CuScO2(10-10) covered by LaSe(100) by r2SCAN+rVV10 → shortest interatomic distance across the interface 2.19 angstrom, interface dipole Δ -1.09 eV
GaLa2N3 (C2/c, no. 15), (010) surface plane by band alignment in G0W0 (on r2SCAN's bands) (remark: about 1.5 eV more on a face of like energy) → surface quasiparticle ionisation energy (IE) from G_0W_0 3.04 eV, G0W0 electron affinity of the most stable surface 0.37 eV